r2SCAN meta-GGA gives Al5LaO12Y2 [I41/acd, no. 142] a cell volume of 1792 Å³, a number of formula units Z of 8 and a volume per atom of 11.20 Å³. HSE06 hybrid DFT gives Ba2Nb2O7 [C2/m, no. 12] a unit cell volume (22 atoms) of 450.3 Å³. DFT (PBEsol) gives Ag2AuSr [R3m, no. 160] a volume of the unit cell (hexagonal axes) of 285.5 Å³ and a number of atoms in the cell of 12. r2SCAN meta-GGA predicts that VF3 [P21/c] has a conventional cell volume (Z = 4) of 198.1 Å³. BLYP gives Ru3Ta [Pm-3m, no. 221] a unit cell volume of 61.75 Å³ and a number of atoms in the cell of 4. BLYP predicts that HfLiScSe4 [Imma, no. 74] has a unit cell volume of 718.3 Å³ and a number of atoms in the cell of 28. r2SCAN+D4 gives Zr [R-3m, no. 166] a unit cell volume (hexagonal axes, 12 atoms) of 280.6 Å³ and a volume per atom of 23.38 Å³. DFT (PBEsol) gives Cu2IrNi3 [P-3m1, no. 164] a cell volume of 136.3 Å³, a number of formula units Z of 2 and a volume per atom of 11.36 Å³. r2SCAN+rVV10 gives As2HfTe3 [Cmc21, no. 36] a conventional cell volume (Z = 4) of 664.8 Å³. DFT-LDA predicts that AsAuSr2 [Fm-3m, no. 225] has a volume of the unit cell (Z = 4) of 406.2 Å³. PET-OMAD-S (machine-learned potential) gives CNTi2 [Pmmn, no. 59] a unit cell volume (8 atoms) of 76.50 Å³. DFT-LDA predicts that CdMgO3Zn [Cm, no. 8] has a unit cell volume (12 atoms) of 154.3 Å³. DFT (PBEsol) predicts that K2Na2O4Th [C2/m, no. 12] has a cell volume of 330.9 Å³ and a number of formula units Z of 2. r2SCAN meta-GGA predicts that CTaV [P3m1, no. 156] has a cell volume V of 37.07 Å³ and a number of formula units Z of 1. r2SCAN+D4 predicts that rock-salt CdS has a unit-cell volume (Z = 4) of 160.2 Å³. SCAN gives C4Hf3Ti [P4/mmm, no. 123] a unit-cell volume of 94.34 Å³ and a number of formula units Z of 1. DFT-LDA predicts that cubic Laves phase Mo2Zr has a volume of the conventional unit cell (24 atoms) of 419.5 Å³ and a volume per atom of 17.48 Å³. PET-MAD-S 1.6 (machine-learned potential) gives Mg3Rh4V [R-3m, no. 166] a volume of the conventional unit cell (hexagonal axes, 24 atoms) of 342.4 Å³. r2SCAN meta-GGA predicts that Mg6Si2SO [C2/m] has a unit cell volume (20 atoms) of 355.3 Å³. r2SCAN+rVV10 predicts that Rb3Mg2ICl6 [I4/mmm] has a unit cell volume (Z = 2) of 686.9 Å³. PET-OMat-S (machine-learned potential) gives AuMn [Pm-3m, no. 221] a cell volume V (2 atoms) of 33.13 Å³ and a volume per atom of 16.57 Å³. r2SCAN meta-GGA gives Ag3AlGa2S6 [P31m, no. 157] a unit cell volume of 224.5 Å³, a number of formula units Z of 1 and a volume per atom of 18.71 Å³. r2SCAN meta-GGA predicts that F4LiNbO [C2, no. 5] has a cell volume V of 188.2 Å³ and a number of atoms in the cell of 14. DFT (PBEsol) gives Ga3In5P8 [R3m, no. 160] a cell volume V (hexagonal axes) of 1123 Å³ and a number of atoms in the cell of 48.